Calculated properties

Q: What does r2SCAN give for a neutral V_S center in rhombohedral Mg2STe (R3m) (64-atom cell)?
A: The mean outward shift of the defect site's first shell of neighbours is -0.066 Å and the largest shift of a host atom is 0.469 Å.

Q: What does r2SCAN+rVV10 give for Ba3TiS5(001) grown on CaCl2(010)?
A: The work of separation is 0.67 J/m², the shortest distance across is 2.64 Å and the interface dipole is -2.31 eV.

Task: estimate the r2SCAN result for Ti6Ge (P-6m2).
Answer: magnetic moment 0.0 μB/atom

Task: estimate the r2SCAN+SOC result for BaYPt2 (P4/mmm).
Answer: density of states within about 0.2 eV of the Fermi level 0.452 states/eV per atom and mean Fermi velocity 5.708 10⁵ m/s

Task: estimate the r2SCAN+rVV10 result for TaB2(10-12) grown on KHgF3(110) (remark: this method failed a lab check: work of separation).
Answer: work of separation 3.22 J/m²

Q: What does r2SCAN+rVV10 give for V3Ge(100) grown on ThSe(100)?
A: The work of separation is 2.01 J/m², the shortest distance across is 2.40 Å and the contact potential is 0.92 eV.

Q: What does PBEsol give for Ca substituting for Sc in rock-salt ScN (Fm-3m) (1 in 27)?
A: The substitution energy is 3.5 eV.

Q: What does r2SCAN give for orthorhombic LiSrLaS3 (Pnma)?
A: The quadrupole coupling size (Sr) is 10.9 MHz, the highest NQR line (Sr) is 1.81 MHz, the field gradient Vzz (La) is -4.11 ×10²¹ V/m², the field gradient's asymmetry (La) is 0.50, the quadrupole coupling size (La) is 20.5 MHz and the highest NQR line (La) is 4.27 MHz.

Q: What does r2SCAN+rVV10 give for triclinic C13H13ClN2O (P-1)?
A: The energy above hull is 169 meV/atom, the cohesive energy is 4.98 eV/atom and the density is 1.52 g/cm³.

Q: What does r2SCAN give for MgAl2Si6O16 (P1)?
A: The gap slope with pressure is 62.3 meV/GPa, the theoretical gap slope with log volume is -2.05 eV, the theoretical least direct gap slope with log volume is -2.09 eV and the hydrostatic bulk modulus is 33.0 GPa.

In the lab, CuS (P63/mmc) shows a cohesive energy of 3.46 eV per atom (heats of formation). In the lab, CuS (covellite, P63/mmc) shows a density of 4.682 g/cm³ (X-ray).
Q: What does r2SCAN+rVV10 give for orthorhombic CuS (Pbca)?
A: The density is 5.26 g/cm³, the energy above competing phases is 141 meV/atom and the cohesive energy is 3.75 eV/atom.

Task: estimate the r2SCAN result for rhombohedral Y2Pd15Ag2 (R-3m).
Answer: nearest neighbours (Pd–Pd) 2.58 Å, nearest neighbours (Ag–Ag) 2.67 Å and nearest neighbours (Y–Pd) 3.10 Å

Q: What does r2SCAN+rVV10 give for monoclinic K2Sc2PaS6 (C2/m)?
A: The site moments (Pa) is 0.87 μB.

Q: What does r2SCAN give for monoclinic PbCu16Cd7Si8Se24S8(111) (Cm)?
A: The surface energy is 0.4 J/m2.

Task: estimate the r2SCAN result for tetragonal La2BiNF (I-4m2).
Answer: quadrupole coupling size (Bi) 770 MHz, highest NQR line (Bi) 128 MHz, field gradient Vzz (N) 0.00 ×10²¹ V/m², field gradient Vzz (F) 1.56 ×10²¹ V/m² and field gradient's asymmetry (F) 0.00

Task: estimate the r2SCAN+U result for BaSr2CrF8 (P-1).
Answer: gap slope with pressure -69.0 meV/GPa, theoretical gap slope with log volume 3.40 eV, theoretical least direct gap slope with log volume 3.32 eV, log moment slope with log volume 0.03 and hydrostatic bulk modulus 49.2 GPa

Q: What does r2SCAN+rVV10 give for Ba4SnSb4 (P42/nmc) (at 300 K)?
A: The cubic forces at classical thermal displacements percent of harmonic is 21, the four phonon percent of heat carrying phonons scattering is 7 and the tunnelling percent of conductivity is 11.

Q: What does r2SCAN give for tetragonal SrCaMgAl7 (P-4m2)?
A: The formation energy is -0.2 eV/atom.

Task: estimate the r2SCAN result for monoclinic InGa5P2As4 (Pm) (+2.4% biaxial strain in the (001) plane).
Answer: energy relative to the unstrained cell 13.08 meV/atom and mean in-plane stress, positive in tension 3.672 GPa

Task: estimate the r2SCAN result for LaPd6Al (P4/mmm).
Answer: electrons per atom (filled shells, La 5d) 2.2, band centre from the Fermi level (filled shells, La 5d) -2.76 eV, electrons per atom (filled shells, La 4f) 0.3, band centre from the Fermi level (filled shells, La 4f) -2.33 eV, electrons per atom (filled shells, Pd 4d) 9.3 and band centre from the Fermi level (filled shells, Pd 4d) -2.64 eV

Task: estimate the WC result for rhombohedral Ti2BiAs (R-3m).
Answer: density of states within about 0.2 eV of the Fermi level 0.683 states/eV per atom and mean Fermi velocity 2.504 10⁵ m/s

Q: What does r2SCAN+rVV10 with HSE06 band edges give for Sc2Te3(001)/CsS(011)?
A: The valence offset (film less substrate) is 1.07 eV and the conduction offset (film less substrate) is -1.31 eV.

Task: estimate the r2SCAN result for orthorhombic NiAu5Zn6 (Immm).
Answer: states at the Fermi level per eV per atom of its element (Ni 3d) 0.61, states at the Fermi level per eV per atom of its element (Au 5d) 0.056 and states at the Fermi level per eV per atom of its element (Zn 3d) 0.005

Task: estimate the r2SCAN+rVV10 result for HfW2(110) grown on CoSi2(110).
Answer: work of separation 5.40 J/m², shortest distance across 2.46 Å and contact potential -0.849 eV